First-principles data

| Formula | Symmetry | Theory | Remark | Result |
|---|---|---|---|---|
| tetragonal CeCd2F8 (cerium cadmium fluoride) | I-42m, No. 121 | DFT-r2SCAN | - | cell volume V 320.1 Å³; number of formula units Z 2 |
| tetragonal K3GaF6 (potassium gallium fluoride) | I4/m, No. 87 | PET-MAD-S 1.6+D3(BJ) (machine-learned potential) | - | cell volume V 316.3 Å³; number of atoms in the cell 20 |
| cubic FeCoOsSi (iron cobalt osmium silicide) | F-43m, No. 216 | DFT-r2SCAN | - | unit cell volume 193.8 Å³; number of atoms in the cell 16 |
| tetragonal Rb2NaTcO4 (rubidium sodium technetium oxide) | I-4, No. 82 | r2SCAN-L | - | unit-cell volume (16 atoms) 289.6 Å³ |
| monoclinic Mg2HfO4 (magnesium hafnium oxide) | C2/m, No. 12 | PET-OMAD-S (machine-learned potential) | - | unit cell volume 177.8 Å³; number of formula units Z 2 |
| CrHfTe4 | P2/m | r2SCAN+rVV10 | - | volume of the conventional unit cell 170.8 Å³; number of formula units Z 1; volume per atom 28.47 Å³ |
| rhombohedral LuCo3 intermetallic | R-3m, No. 166 | DFT-HSE06 | - | unit cell volume (hexagonal axes, 36 atoms) 541.1 Å³ |
| Ba2CuF6 | Cmce | DFT-r2SCAN | - | cell volume (36 atoms) 545.4 Å³ |
| orthorhombic SnZn6O7 (tin zinc oxide) | Imm2, No. 44 | MACE-MPA-0 (machine-learned potential) | - | cell volume 371.6 Å³; number of atoms in the cell 28 |
| PdSnS | P213 | r2SCAN+rVV10 | - | unit cell volume 232.1 Å³; number of atoms in the cell 12; volume per atom 19.34 Å³ |
| LaRh | Cmcm | vdW-DF3-opt2 | - | unit cell volume 185.3 Å³; number of formula units Z 4; volume per atom 23.16 Å³ |
| MgReO3 | R3c | DFT-r2SCAN | - | unit cell volume (hexagonal axes, Z = 6) 320.7 Å³ |
| tetragonal AuGaSe2 (gold gallium selenide) | I-42d, No. 122 | DFT (LDA) | - | cell volume V (16 atoms) 376.9 Å³; volume per atom 23.55 Å³ |
| cubic Li3Mg4Ge4 (lithium magnesium germanide) | P-43m, No. 215 | DFT-r2SCAN | - | unit-cell volume 244.1 Å³; number of formula units Z 1 |
| trigonal InSnSb (indium tin antimonide) | P3m1, No. 156 | DFT-HSE06 | - | cell volume (Z = 1) 87.92 Å³ |
| monoclinic Co2PdCu2 intermetallic | C2/m, No. 12 | DFT-PBEsol | - | unit-cell volume 117.0 Å³; number of formula units Z 2; volume per atom 11.70 Å³ |
| tetragonal GePbC | I4_1md, No. 109 | DFT-HSE06 | - | unit cell volume (Z = 4) 246.7 Å³; volume per atom 20.56 Å³ |
| YAu2GaAl | P4/nmm | DFT-r2SCAN | - | unit-cell volume (Z = 2) 195.2 Å³ |
| orthorhombic TaV3Cu2 intermetallic | Amm2, No. 38 | PET-OMAD-S (machine-learned potential) | - | cell volume V (12 atoms) 158.5 Å³ |
| orthorhombic Pb5C4Ge | Imm2, No. 44 | DFT (LDA) | - | unit cell volume (20 atoms) 381.7 Å³ |
| orthorhombic Hf2TiIrO8 (hafnium titanium iridium oxide) | Cmm2, No. 35 | DFT-r2SCAN | - | unit cell volume (Z = 2) 278.0 Å³; volume per atom 11.59 Å³ |
| monoclinic Al4Ga2In3ScN10 | C2, No. 5 | DFT-PBEsol | doubtful: it relaxed to a cell whose proportions differ from the given one's by over 8% | unit-cell volume 495.1 Å³; number of formula units Z 2 |
| rutile FeF2 | P4_2/mnm, No. 136 | DFT-r2SCAN | - | conventional cell volume 72.06 Å³; number of atoms in the cell 6; volume per atom 12.01 Å³ |
| monoclinic Hf4Zn2Ga5 intermetallic | P2/m, No. 10 | DFT-PBEsol | - | volume of the conventional unit cell (Z = 1) 186.6 Å³ |
| monoclinic Mo2Re2S5Se3 | Pm, No. 6 | PBE+D3(BJ) | - | cell volume V 214.6 Å³; number of formula units Z 1 |
| orthorhombic Mg2Cd intermetallic | Cmcm, No. 63 | PET-OMAD-S (machine-learned potential) | - | volume of the conventional unit cell 250.6 Å³; number of atoms in the cell 12; volume per atom 20.88 Å³ |
| Y15ZrSi16 | Cmm2 | DFT-r2SCAN | - | volume of the unit cell 1372 Å³; number of atoms in the cell 64 |
| rhombohedral As4O6 | R3c, No. 161 | HSE06+D3 | - | unit cell volume (hexagonal axes, Z = 6) 1026 Å³ |
| monoclinic Pd3Cu2In2 intermetallic | C2/m, No. 12 | DFT-PBEsol | - | unit cell volume (Z = 2) 212.4 Å³; volume per atom 15.17 Å³ |
| orthorhombic Y2Pt intermetallic | Pnma, No. 62 | DFT-r2SCAN | - | unit cell volume (Z = 4) 302.3 Å³ |
| tetragonal BaCa2Mg intermetallic | P4/mmm, No. 123 | DFT-PBEsol | - | cell volume V (Z = 1) 159.5 Å³ |
| orthorhombic Sr3Sn5 intermetallic | Cmcm, No. 63 | DFT-HSE06 | - | unit-cell volume 1015 Å³; number of formula units Z 4 |